Calculated properties

| Compound | Symmetry | Theory | Result |
|---|---|---|---|
| scandium aluminum carbide (ScAl₃C₃) | #160 | r2SCAN | cell volume V (hexagonal axes, 21 atoms) 244.4 Å³ |
| B1 SnC | - | r2SCAN | cell volume V (Z = 4) 107.3 Å³ |
| HfPd3 | Pm-3m | r2SCAN | cell volume V (Z = 1) 63.08 Å³ |
| sodium copper oxide (Na₃Cu₇O₅) | #190 | r2SCAN+U | cell volume V (30 atoms) 421.2 Å³ |
| zinc chromium sulfide (ZnCrS₂) | #24 | r2SCAN+rVV10 | cell volume V 317.1 Å³; number of formula units Z 4 |
| RbScO2 | P63/mmc | r2SCAN | cell volume V 116.9 Å³; number of formula units Z 2 |
| hafnium zirconium oxide (Hf₃ZrO₈) | #111 | revTPSS | cell volume V 132.8 Å³; number of formula units Z 1; volume per atom 11.07 Å³ |
| Zn₃STe₂ | #186 | LDA | cell volume V (12 atoms) 290.7 Å³ |
| pyrite-type SnN₂ | - | PBEsol | cell volume V (12 atoms) 132.0 Å³ |
| barium lead titanium oxide (BaPbTi₃O₈) | #8 | HSE06 | cell volume V 373.8 Å³; number of formula units Z 2 |
| beryllium phosphide (BeP₂) | #14 | r2SCAN | cell volume V (Z = 8) 389.8 Å³ |
| Be₄HgPo₃Te₂ | #1 | r2SCAN | cell volume V (10 atoms) 263.4 Å³; volume per atom 26.34 Å³ |